Computed values

DFT-r2SCAN gives LaAu4Sb2 (R-3m, no. 166) a total magnetic moment per formula unit of 0.00 μB.